Q: What does r2SCAN meta-GGA give for NaNdP4O12 (P21/c)?
A: The unit-cell volume (72 atoms) is 943.9 Å³.

Task: estimate the r2SCAN meta-GGA result for hcp elemental lead.
Answer: unit cell volume 61.86 Å³ and number of atoms in the cell 2

Task: estimate the MACE-MPA-0 (machine-learned potential) result for CaMnO$_2$ (P4/mmm) (remark: not the ground state).
Answer: unit cell volume 52.74 Å³ and number of atoms in the cell 4

Q: What does HSE06 hybrid DFT give for chalcopyrite zinc silicon diarsenide?
A: The volume of the unit cell is 346.6 Å³ and the number of formula units Z is 4.

Q: What does r2SCAN meta-GGA give for VNiP (P-62m)?
A: The unit-cell volume (9 atoms) is 105.5 Å³.

Q: What does SCAN give for orthorhombic diantimony triselenide (Pnma)?
A: The cell volume V is 568.4 Å³ and the number of atoms in the cell is 20.

Q: What does r2SCAN+U give for YbU(BO$_3$)$_2$ (R-3)?
A: The unit cell volume (hexagonal axes, 30 atoms) is 375.6 Å³.

Task: estimate the PET-OMat-S (machine-learned potential) result for In$_2$AsSb (Ima2).
Answer: unit-cell volume 1058 Å³ and number of formula units Z 8